Simulation summary

r2SCAN+rVV10 run on tetragonal CuAuAl2Te4 (space group I-4, #82) finished: heat capacity at constant volume (50 K) = 83.2 J/(mol K), heat capacity at constant volume (100 K) = 136.0 J/(mol K), heat capacity at constant volume (200 K) = 176.0 J/(mol K), heat capacity at constant volume (298 K) = 188.0 J/(mol K), heat capacity at constant volume (600 K) = 196.8 J/(mol K), heat capacity at constant volume (1000 K) = 198.4 J/(mol K)
r2SCAN+U run on Sr2WMoO6 (space group P21/c) finished: heat capacity at constant volume (50 K) = 38 J/(mol K), heat capacity at constant volume (100 K) = 97 J/(mol K), heat capacity at constant volume (200 K) = 167 J/(mol K), heat capacity at constant volume (298 K) = 201 J/(mol K), heat capacity at constant volume (600 K) = 234 J/(mol K), heat capacity at constant volume (1000 K) = 244 J/(mol K)
r2SCAN+rVV10 run on monoclinic AsS2 (space group P21, #4) finished: heat capacity at constant volume (50 K) = 19.5 J/(mol K), heat capacity at constant volume (100 K) = 39.6 J/(mol K), heat capacity at constant volume (200 K) = 59.7 J/(mol K), heat capacity at constant volume (298 K) = 66.9 J/(mol K), heat capacity at constant volume (600 K) = 72.6 J/(mol K), heat capacity at constant volume (1000 K) = 74.1 J/(mol K)
r2SCAN+rVV10 run on orthorhombic Ba4Te3Se (space group Cmmm, #65) finished: heat capacity at constant volume (50 K) = 124.0 J/(mol K), heat capacity at constant volume (100 K) = 175.2 J/(mol K), heat capacity at constant volume (200 K) = 192.8 J/(mol K), heat capacity at constant volume (298 K) = 196.8 J/(mol K), heat capacity at constant volume (600 K) = 198.4 J/(mol K), heat capacity at constant volume (1000 K) = 199.2 J/(mol K)
DFT (r2SCAN) run on trigonal CsScMo2O8 (cesium scandium molybdate) (space group P-3m1, #164) finished: heat capacity at constant volume (50 K) = 70 J/(mol K), heat capacity at constant volume (100 K) = 127 J/(mol K), heat capacity at constant volume (200 K) = 194 J/(mol K), heat capacity at constant volume (298 K) = 228 J/(mol K), heat capacity at constant volume (600 K) = 272 J/(mol K), heat capacity at constant volume (1000 K) = 289 J/(mol K)
DFT (r2SCAN) run on Sr2ZnMnO2S2 (space group P3m1) finished: heat capacity at constant volume (50 K) = 47.2 J/(mol K), heat capacity at constant volume (100 K) = 102.4 J/(mol K), heat capacity at constant volume (200 K) = 156.8 J/(mol K), heat capacity at constant volume (298 K) = 176.8 J/(mol K), heat capacity at constant volume (600 K) = 192.8 J/(mol K), heat capacity at constant volume (1000 K) = 196.8 J/(mol K)
DFT (r2SCAN) run on monoclinic BaCu(SeO3)2 (space group C2/c, #15) finished: heat capacity at constant volume (50 K) = 56 J/(mol K), heat capacity at constant volume (100 K) = 106 J/(mol K), heat capacity at constant volume (200 K) = 162 J/(mol K), heat capacity at constant volume (298 K) = 194 J/(mol K), heat capacity at constant volume (600 K) = 231 J/(mol K), heat capacity at constant volume (1000 K) = 242 J/(mol K)
DFT (r2SCAN) run on orthorhombic VAu2 (space group Immm, #71) finished: heat capacity at constant volume (50 K) = 31.2 J/(mol K), heat capacity at constant volume (100 K) = 55.2 J/(mol K), heat capacity at constant volume (200 K) = 68.7 J/(mol K), heat capacity at constant volume (298 K) = 72.0 J/(mol K), heat capacity at constant volume (600 K) = 74.1 J/(mol K), heat capacity at constant volume (1000 K) = 74.7 J/(mol K)